Within B3LYP, Ru2MnGe [Fm-3m] (remark: in its own antiferromagnetic order) is found to have a total magnetic moment per formula unit of 0.00 μB.
rhombohedral Ag₂CdMnBr₆ [R3] was studied in r2SCAN+U+rVV10, where its total magnetic moment per formula unit equals 0.00 μB.
Within r2SCAN meta-GGA, tetragonal LaAgIn₂ [I4/mmm] is found to have a total magnetic moment per formula unit of 0.00 μB.
Sr6SbSe4 [Cmcm] was studied in r2SCAN+rVV10, where its total magnetic moment per formula unit equals 1.00 μB.
CoHg3O4 [Cm] was studied in DFT-LDA, where its total magnetic moment per formula unit equals 0.00 μB.
Within r2SCAN meta-GGA, trigonal MnHfN₂ [P3m1] is found to have a total magnetic moment per formula unit of 0.00 μB.
FePdH2 [P-4m2] was studied in r2SCAN meta-GGA, where its total magnetic moment per formula unit equals 0.00 μB.
Within r2SCAN+rVV10, orthorhombic GeSe₂ (germanium diselenide) [Fdd2] is found to have a total magnetic moment per formula unit of 0.00 μB.
Within r2SCAN meta-GGA, rhombohedral MgZrO₃ (magnesium zirconate) [R3c] is found to have a total magnetic moment per formula unit of 0.00 μB.
Within DFT (PBEsol), SrCu2Au3 [P6/mmm] is found to have a total magnetic moment per formula unit of 0.00 μB.
cubic AcOF (actinium oxyfluoride) [F4̄3m] was studied in r2SCAN+rVV10, where its total magnetic moment per formula unit equals 0.00 μB.
rhombohedral BiAl₃O₆ [R3̄] was studied in r2SCAN+rVV10, where its total magnetic moment per formula unit equals 0.00 μB.
Within HSE06+D3, tetragonal LaBiOS₂ [P4/nmm] is found to have a total magnetic moment per formula unit of 0.00 μB.
Within PBE+U, triclinic Rb₂KNiF₆ [P1̄] (remark: another spin order may be lower) is found to have a total magnetic moment per formula unit of 3.0 μB.
Within r2SCAN+U, Li2CrO3 [C2/c] is found to have a total magnetic moment per formula unit of 0.00 μB.
orthorhombic MnFeTe₂ [Pna2₁] was studied in r2SCAN+rVV10, where its total magnetic moment per formula unit equals 1.0 μB.
Within r2SCAN+rVV10, orthorhombic CsPt₆Te₂ [Fmmm] is found to have a total magnetic moment per formula unit of 0.00 μB.
O'3-sodium nickelate [C2/m] was studied in revTPSS, where its total magnetic moment per formula unit equals 1.0 μB.
Within DFT (PBEsol), Ta4V2MnCo5 [Amm2] (remark: another spin order may be lower) is found to have a total magnetic moment per formula unit of 1.33 μB.
Within r2SCAN meta-GGA, orthorhombic HfOsAs [Pnma] is found to have a total magnetic moment per formula unit of 0.00 μB.
Ni2ZnSi2 [P-3m1] was studied in r2SCAN meta-GGA, where its total magnetic moment per formula unit equals 0.00 μB.
RbEuP4O12 [P21/c] was studied in r2SCAN meta-GGA, where its total magnetic moment per formula unit equals 6.00 μB.
Within revPBE+D3, cubic LaFe₄Sb₁₂ [Im3̄] is found to have a total magnetic moment per formula unit of 0.93 μB.
tetragonal Ba₂AgO₂I₂ [I4/mmm] was studied in r2SCAN+rVV10, where its total magnetic moment per formula unit equals 0.00 μB.
tetragonal AgAu₅Si [P4/mmm] was studied in r2SCAN meta-GGA, where its total magnetic moment per formula unit equals 0.00 μB.
Within r2SCAN meta-GGA, CrNi7 [P-6m2] is found to have a total magnetic moment per formula unit of 7.64 μB.
Within r2SCAN+U, rhombohedral BaNi(SeO₄)₂ [R3̄] is found to have a total magnetic moment per formula unit of 2.00 μB.
orthorhombic LiNiVO₄ (lithium nickel vanadate) [Cmcm] was studied in DFT (PBE) (remark: other calculations of this phase find no net moment), where its total magnetic moment per formula unit equals 2.00 μB.
triclinic Ca₇Y₈Mn₈GeNb₈O₄₈ [P1] was studied in r2SCAN meta-GGA, where its total magnetic moment per formula unit equals 0.00 μB.
Ca2MgPd2 [Immm] was studied in r2SCAN meta-GGA, where its total magnetic moment per formula unit equals 0.00 μB.
monoclinic CsAu(OH)₂ [C2] was studied in r2SCAN meta-GGA, where its total magnetic moment per formula unit equals 0.00 μB.
Within r2SCAN meta-GGA, orthorhombic ScZr₂Sn [Cmcm] is found to have a total magnetic moment per formula unit of 0.00 μB.